First-principles data

Q: What does DFT-r2SCAN give for Tm3ScO6 (space group R3)?
A: The unit cell volume (hexagonal axes, 30 atoms) is 394.5 Å³.

Task: estimate the DFT-PBEsol result for Na3Sb (space group Pmm2).
Answer: unit cell volume (4 atoms) 111.2 Å³

Task: estimate the DFT-r2SCAN result for Sc2O (scandium oxide) (space group Fd-3m, no. 227).
Answer: unit cell volume 743.5 Å³ and number of atoms in the cell 48

Task: estimate the SevenNet-l3i5 (machine-learned potential) result for Au12Bi3Sb (gold bismuth antimonide) (space group Fmm2, no. 42) (remark: doubtful: it relaxed to a cell whose proportions differ from the given one's by over 8%).
Answer: unit cell volume (Z = 4) 1378 Å³ and volume per atom 21.53 Å³

Q: What does BEEF-vdW give for Cu6Ge (copper germanide) (space group R-3m, no. 166)?
A: The unit cell volume (hexagonal axes, 21 atoms) is 269.7 Å³.

Task: estimate the rev-vdW-DF2 result for K2TaNbO6 (potassium tantalum niobium oxide) (space group P4/mmm, no. 123).
Answer: unit cell volume (10 atoms) 128.5 Å³

Q: What does PBE+D3(BJ) give for HgCd3Zn3Se7 (mercury cadmium zinc selenide) (space group R3m, no. 160)?
A: The unit cell volume (hexagonal axes, Z = 3) is 1100 Å³ and the volume per atom is 26.19 Å³.

Q: What does DFT-PBEsol give for SnGe2O6 (space group C222, no. 21)?
A: The unit cell volume (18 atoms) is 329.6 Å³.

Task: estimate the DFT-PBEsol result for Sc2BiRuO6 (scandium bismuth ruthenium oxide) (space group R3, no. 146).
Answer: unit cell volume (hexagonal axes, Z = 3) 364.1 Å³ and volume per atom 12.13 Å³

Q: What does MACE-MPA-0 (machine-learned potential) give for LaTaO4 (lanthanum tantalum oxide) (space group P2/c, no. 13)?
A: The unit cell volume (12 atoms) is 168.9 Å³ and the volume per atom is 14.07 Å³.

Q: What does DFT-HSE06 give for NaHgSbO4 (space group I-4) (remark: doubtful: it relaxed to a cell whose proportions differ from the given one's by over 8%)?
A: The unit cell volume (14 atoms) is 266.0 Å³.

Task: estimate the DFT-PBEsol result for CuHg3Se4 (space group I-42m).
Answer: unit cell volume 417.3 Å³ and number of atoms in the cell 16

Q: What does DFT-r2SCAN give for the Cr-Ru compound Cr6Ru (space group Cmmm, no. 65)?
A: The unit cell volume is 1462 Å³ and the number of formula units Z is 16.

Q: What does DFT-PBEsol give for HfSn3O8 (hafnium tin oxide) (space group I-42m, no. 121)?
A: The unit cell volume is 272.1 Å³ and the number of atoms in the cell is 24.

Q: What does WC give for Ti4In3 (space group P6/mmm)?
A: The unit cell volume (Z = 1) is 131.8 Å³.

Task: estimate the DFT-r2SCAN result for the Hf-Zr-Sn compound HfZrSn4 (space group Amm2, no. 38).
Answer: unit cell volume 275.0 Å³, number of formula units Z 2 and volume per atom 22.92 Å³